Crystal & Space group & Case & Method & Remark & Result & lab value \\
\hline
K$_2$Fe$_3$(P$_2$O$_7$)$_2$·2H$_2$O & P2$_1$/c & - & r²SCAN+U & - & electrons per atom (filled shells, P 3p) 1.1; band centre from the valence band top (filled shells, P 3p) -7.21 eV; electrons per atom (filled shells, O 2p) 5.1; band centre from the valence band top (filled shells, O 2p) -5.03 eV & - \\
potassium lanthanum praseodymium oxide (K$_3$La$_2$PrO$_6$) & C2/m & - & r²SCAN & - & formation energy -2.84 eV/atom & - \\
PtS$_6$Br$_2$ & P$\bar{1}$ & - & HSE06 & - & calculated band gap 2.40 eV & - \\
sodium palladium tin oxide (NaPdSnO$_4$) & Imma & - & r²SCAN & - & net magnetic moment 0.00 μB/atom & - \\
silver rhodium selenide (AgRh$_5$Se$_8$) & F$\bar{4}$3m & - & HSE06 & - & sizes of the largest moments within atomic spheres (Rh) 1.15 μB & - \\
intermetallic Ti$_3$Ta$_3$Sn$_2$ & R32 & - & r²SCAN & - & shear modulus 40.6 GPa; Young's modulus 112 GPa; Poisson ratio 0.37; density 10.5 g/cm³; hydrostatic bulk modulus 147 GPa; universal anisotropy index 0.91 & - \\
SiGe(110) with a Ti$_5$Al$_2$C$_3$(0001) overlayer & - & - & r²SCAN+rVV10 with HSE06 band edges & this method failed a lab check: a barrier's change between two metals on one substrate & electron barrier 0.63 eV; hole barrier 0.38 eV & - \\
Sc$_3$GeTe$_2$ & C2/c & - & r²SCAN & - & bulk modulus 70 GPa & - \\
rubidium beryllium arsenide (RbBeAs) & C2/m & - & r²SCAN+SOC & - & r2SCAN gap with the coupling 2.01 eV & - \\
ScSbO$_4$ & Cmmm & +0.8% [010] uniaxial strain & PBEsol & - & lowest optical phonon at the zone centre (negative if imaginary) 114.7 cm⁻¹; mean lattice thermal conductivity at 300 K 29.08 W/(m K); mean lattice thermal conductivity at 300 K with a single isotope of each element 29.22 W/(m K) & - \\
bismuth cobalt palladium oxide (Bi$_2$CoPd$_3$O$_8$) & P$\bar{1}$ & - & r²SCAN+U & - & states at the Fermi level per eV per atom of its element (Bi 6s) 0.082; states at the Fermi level per eV per atom of its element (Bi 6p) 0.038; states at the Fermi level per eV per atom of its element (Co 3d) 0.17; states at the Fermi level per eV per atom of its element (Pd 4d) 0.37; states at the Fermi level per eV per atom of its element (O 2p) 0.15 & - \\
intermetallic Hf$_4$IrAu & P4/mmm & - & r²SCAN-L & - & density of states within about 0.2 eV of the Fermi level 0.504 states/eV per atom & - \\
intermetallic Sr$_6$IrAu & C2/m & - & r²SCAN+rVV10 & - & elastic constant (C44) 7.4 GPa; elastic constant (C55) 15.7 GPa; elastic constant (C66) 7.6 GPa; elastic constant (C15) -6.1 GPa; elastic constant (C25) 2.0 GPa; elastic constant (C35) -3.4 GPa & - \\
Sc$_2$Mo$_2$Ge$_2$C & C2/m & - & r²SCAN & - & permittivity at 633 nm (ε1) 9.1; permittivity at 633 nm (ε2) 20 & - \\
rubidium zinc rhodium fluoride (RbZnRhF$_6$) & Imma & - & r²SCAN & - & mean electron effective mass 2.90 m_e & - \\
cesium lithium neptunium telluride (Cs$_2$Li$_2$NpTe$_4$) & C2/m & - & r²SCAN+rVV10 & - & mean Bader charge (Cs) 0.76 e; mean Bader charge (Li) 0.87 e; mean Bader charge (Np) 1.73 e; mean Bader charge (Te) -1.25 e & - \\
strontium zinc bismuth antimonide (Sr$_2$ZnBiSb) & P2$_1$/m & - & r²SCAN+rVV10 & - & sunlight absorbed by an opaque piece 61 %; daylight through a 10 nm film 30 %; width of hyperbolic range 0.00 eV; mean interband ε2 from 800 to 2500 nm 4.0 & - \\
ordered CaMg$_{0.5}$Zn$_{0.5}$ & P4/mmm & - & r²SCAN & - & states at the Fermi level per eV per atom of its element (Ca 3d) 0.69; states at the Fermi level per eV per atom of its element (Zn 3d) 0.006 & - \\
intermetallic YNiPt & P$\bar{6}$2m & - & r²SCAN & - & width of hyperbolic range 0.00 eV; mean interband ε2 from 800 to 2500 nm 43 & - \\
potassium calcium mercury antimonide (KCaHgSb) & P$\bar{4}$3m & at the lattice parameters of KBaHgSb & PET-OMat-S+D3(BJ) (machine-learned potential) & - & shear modulus (Hill average) 11.79 GPa; Young's modulus (Hill average) 26.93 GPa; elastic constant C11 35.03 GPa; elastic constant C12 1.31 GPa; elastic constant C44 9.24 GPa; Poisson's ratio (Hill average) 0.142 & - \\
tetragonal BaTiO$_3$(100) with a VNi$_3$(001) overlayer & - & - & r²SCAN+rVV10 with HSE06 band edges & this method failed a lab check: a barrier's change between two metals on one substrate & electron barrier 0.116 eV; hole barrier 3.17 eV & - \\
calcium chromite & Cmcm & - & r²SCAN+U & - & energy above hull 53 meV/atom; density 4.79 g/cm³ & CaCr2O4 (phase not stated): density 4.8 g/cm³ (pycnometry) \\
intermetallic La$_2$Rh$_2$In (100) surface & P4/mbm & 11.4-Å-thick slab & r²SCAN+SOC & - & density of states within about 0.2 eV of the Fermi level 0.565 states/eV per atom & - \\
RbGeH & P2$_1$/m & - & r²SCAN+rVV10 & - & field gradient Vzz (Rb) 2.40 ×10²¹ V/m²; field gradient's asymmetry (Rb) 0.81; quadrupole coupling size (Rb) 7.75 MHz; highest NQR line (Rb) 4.28 MHz; field gradient Vzz (Ge) -8.18 ×10²¹ V/m²; field gradient's asymmetry (Ge) 0.27 & - \\